DFT results

crystal  space group  theory  result
RaH2Cl4  Fddd  r2SCAN+rVV10 shifted to the HSE06 gap  refractive index n along [100] at λ = 589 nm 1.73; refractive index for 589 nm light polarised parallel to the b-axis 1.74; index of refraction for c-polarized light (589 nm) 1.60
Fe6O7F5  C2  r2SCAN+U shifted to the HSE06 gap  principal refractive index at 589 nm (axis inclined 27° to c) 2.02; refractive index for 589 nm light polarised parallel to the b-axis 3.12; principal refractive index at 589 nm (53° from a) 3.19
K2PbGeBr6  R3  r2SCAN shifted to the HSE06 gap + spin-orbit coupling  refractive index at 589 nm (E ⊥ c) 2.48; index of refraction for c-polarized light (589 nm) 2.43
K2PmSmS4  P2/m  r2SCAN+rVV10 shifted to the HSE06 gap  RI (λ = 589 nm, ⊥ ab plane) 2.18; refractive index for 589 nm light polarised parallel to the b-axis 2.33; refractive index n along [100] at λ = 589 nm 2.33
Sr6AsP3  P21/c  r2SCAN+rVV10 shifted to the HSE06 gap  principal refractive index at 589 nm (4° from a) 3.12; refractive index at 589 nm nearly normal to the ab plane 3.21; refractive index for 589 nm light polarised parallel to the b-axis 3.28
C7H9N2NaO6  P-1  r2SCAN+rVV10 shifted to the HSE06 gap  principal refractive index at 589 nm (11° from a) 1.61; principal refractive index at 589 nm (axis inclined 36° to c) 2.02; refractive index for 589 nm light polarised at an angle of 25° to the b-axis 2.09
ThZnPN  R-3m  r2SCAN shifted to the HSE06 gap  refractive index at 589 nm (E ⊥ c) 3.41; index of refraction for c-polarized light (589 nm) 3.61
Mn2Ga2S5  P-3m1  r2SCAN+rVV10 shifted to the HSE06 gap  refractive index at 589 nm (E ⊥ c) 2.68; index of refraction for c-polarized light (589 nm) 2.88
AgNb3O8  P21/c  r2SCAN shifted to the HSE06 gap  principal refractive index at 589 nm (36° from a) 2.33; refractive index for 589 nm light polarised parallel to the b-axis 2.41; principal refractive index at 589 nm (axis inclined 19° to c) 2.47
Mg2CdCl6  C2/m  r2SCAN+rVV10 shifted to the HSE06 gap  principal refractive index at 589 nm (37° from a) 1.75; refractive index for 589 nm light polarised parallel to the b-axis 1.78; principal refractive index at 589 nm (axis inclined 48° to c) 1.79
CsNb4Cl11  Pmma  r2SCAN shifted to the HSE06 gap  refractive index n along [100] at λ = 589 nm 1.52; refractive index for 589 nm light polarised parallel to the b-axis 2.56; index of refraction for c-polarized light (589 nm) 1.90
Rb2CrSnF6  C2/m  r2SCAN+U shifted to the HSE06 gap  principal refractive index at 589 nm (axis inclined 27° to c) 1.65; refractive index for 589 nm light polarised at an angle of 27° to the b-axis 1.65; refractive index n at 589 nm for polarisation normal to (100) 1.71
Cs2VBr5Cl  Fmm2  r2SCAN+U+rVV10 shifted to the HSE06 gap  refractive index n along [100] at λ = 589 nm 2.67; refractive index for 589 nm light polarised parallel to the b-axis 2.64; index of refraction for c-polarized light (589 nm) 2.41
LaGaO3  I4/mcm  r2SCAN shifted to the HSE06 gap  refractive index at 589 nm (E ⊥ c) 2.10; index of refraction for c-polarized light (589 nm) 2.16
Ac2CuO4  I4/mmm  r2SCAN shifted to the HSE06 gap  refractive index at 589 nm (E ⊥ c) 2.90; index of refraction for c-polarized light (589 nm) 2.20
CsLiCl2F8  C2/m  r2SCAN shifted to the HSE06 gap  principal refractive index at 589 nm (38° from a) 1.37; principal refractive index at 589 nm (axis inclined 42° to c) 1.81; refractive index for 589 nm light polarised parallel to the b-axis 1.83
C10H24CdCl2N4S2  P-1  r2SCAN+rVV10 shifted to the HSE06 gap  refractive index for 589 nm light polarised at an angle of 37° to the b-axis 1.62; principal refractive index at 589 nm (axis inclined 52° to c) 1.65; principal refractive index at 589 nm (24° from a) 1.90
C10H10S8  P-1  r2SCAN+rVV10 shifted to the HSE06 gap  refractive index for 589 nm light polarised at an angle of 29° to the b-axis 1.76; principal refractive index at 589 nm (31° from a) 2.25; principal refractive index at 589 nm (axis inclined 33° to c) 2.33
InSbS  Cm  r2SCAN+rVV10 shifted to the HSE06 gap  RI (λ = 589 nm, ⊥ ab plane) 3.68; refractive index for 589 nm light polarised parallel to the b-axis 3.93; refractive index n along [100] at λ = 589 nm 4.31
RbMoO3(IO3)  Pna21  r2SCAN shifted to the HSE06 gap  refractive index n along [100] at λ = 589 nm 2.15; refractive index for 589 nm light polarised parallel to the b-axis 2.05; index of refraction for c-polarized light (589 nm) 2.05
CaHCl2  C2/m  r2SCAN+rVV10 shifted to the HSE06 gap  refractive index nearly perpendicular to (100) at a wavelength of 589 nm 1.62; refractive index for 589 nm light polarised parallel to the b-axis 1.66; principal refractive index at 589 nm (axis inclined 5° to c) 1.67
BiAlBr6  P-1  r2SCAN shifted to the HSE06 gap + spin-orbit coupling  principal refractive index at 589 nm (axis inclined 30° to c) 2.17; refractive index for 589 nm light polarised at an angle of 49° to the b-axis 2.22; principal refractive index at 589 nm (31° from a) 2.24
Na2CaCeSe4  P2/m  r2SCAN+rVV10 shifted to the HSE06 gap  principal refractive index at 589 nm (axis inclined 40° to c) 2.55; refractive index for 589 nm light polarised parallel to the b-axis 2.94; principal refractive index at 589 nm (21° from a) 2.96
CrSn(BO3)2  P-1  r2SCAN+U shifted to the HSE06 gap  principal refractive index at 589 nm (axis inclined 11° to c) 1.79; refractive index for 589 nm light polarised at an angle of 8° to the b-axis 1.87; principal refractive index at 589 nm (25° from a) 1.90